Calculated properties

KLi2SnF8 (P-1); r²SCAN; electron DOS mass mde 5.6 m_e; conduction-band effective DOS at room temperature 3.3e+20 per cm³; energy separation to the next conduction band of the same spin 3.97 eV; energy separation to the opposite-spin conduction band minimum 3.56 eV; effective mass of a hole (m*h) 27 m_e; mdh* 13 m_e
AcAlWO6 (P-31c); r²SCAN; electron DOS mass mde 1.4 m_e; conduction-band effective DOS at room temperature 4.3e+19 per cm³; spacing of the two lowest CBs 0.03 eV; effective mass of a hole (m*h) 1.4 m_e; mdh* 1.3 m_e; effective density of states at the valence band edge at room temperature 3.5e+19 per cm³
Rb3NaPb4 (Cmcm); r²SCAN; electron DOS mass mde 0.45 m_e; conduction-band effective DOS at room temperature 7.6e+18 per cm³; spacing of the two lowest CBs 0.00 eV; effective mass of a hole (m*h) 0.25 m_e; mdh* 1.5 m_e; effective density of states at the valence band edge at room temperature 4.5e+19 per cm³
Na5AtBr4 (C2/m); r2SCAN+rVV10; electron DOS mass mde 0.30 m_e; conduction-band effective DOS at room temperature 4.1e+18 per cm³; spacing of the two lowest CBs 2.09 eV; effective mass of a hole (m*h) 0.97 m_e; mdh* 4.8 m_e; effective density of states at the valence band edge at room temperature 2.6e+20 per cm³
CaCoTe2O8 (Cmmm); r2SCAN+U; electron DOS mass mde 0.46 m_e; conduction-band effective DOS at room temperature 7.7e+18 per cm³; energy separation to the next conduction band of the same spin 1.11 eV; effective mass of a hole (m*h) 5.1 m_e; mdh* 5.5 m_e; effective density of states at the valence band edge at room temperature 3.3e+20 per cm³
Na4PbGe2Se6 (C2); r2SCAN+rVV10; electron DOS mass mde 0.49 m_e; conduction-band effective DOS at room temperature 8.7e+18 per cm³; spacing of the two lowest CBs 0.91 eV; effective mass of a hole (m*h) 1.2 m_e; mdh* 2.9 m_e; effective density of states at the valence band edge at room temperature 1.2e+20 per cm³
Pb3Zn3V2TeO14 (P321); r²SCAN; electron DOS mass mde 0.62 m_e; conduction-band effective DOS at room temperature 1.2e+19 per cm³; spacing of the two lowest CBs 0.11 eV; effective mass of a hole (m*h) 3.3 m_e; mdh* 6.0 m_e; effective density of states at the valence band edge at room temperature 3.7e+20 per cm³
RbPmMgBr6 (P-31c); r2SCAN+rVV10; electron DOS mass mde 2.3 m_e; conduction-band effective DOS at room temperature 9e+19 per cm³; spacing of the two lowest CBs 0.00 eV; effective mass of a hole (m*h) 5.9 m_e; mdh* 12 m_e; effective density of states at the valence band edge at room temperature 1e+21 per cm³
HP-RbB3O5; r²SCAN; electron DOS mass mde 0.57 m_e; conduction-band effective DOS at room temperature 1.1e+19 per cm³; spacing of the two lowest CBs 0.93 eV; effective mass of a hole (m*h) 4.3 m_e; mdh* 5.3 m_e; effective density of states at the valence band edge at room temperature 3e+20 per cm³
Rb3CaMn2Br9 (P-3m1); r2SCAN+U+rVV10; electron DOS mass mde 0.60 m_e; conduction-band effective DOS at room temperature 1.2e+19 per cm³; energy separation to the next conduction band of the same spin 0.05 eV; effective mass of a hole (m*h) 3.0 m_e; mdh* 6.6 m_e; effective density of states at the valence band edge at room temperature 4.3e+20 per cm³
SrAg2TiS4 (I222); r²SCAN; electron DOS mass mde 1.8 m_e; conduction-band effective DOS at room temperature 6e+19 per cm³; spacing of the two lowest CBs 0.06 eV; effective mass of a hole (m*h) 0.33 m_e; mdh* 0.34 m_e; effective density of states at the valence band edge at room temperature 5e+18 per cm³
MnV2Se4 (C2/m); r²SCAN; electron DOS mass mde 4.0 m_e; conduction-band effective DOS at room temperature 2e+20 per cm³; energy separation to the next conduction band of the same spin 0.03 eV; effective mass of a hole (m*h) 2.4 m_e; mdh* 3.4 m_e; effective density of states at the valence band edge at room temperature 1.6e+20 per cm³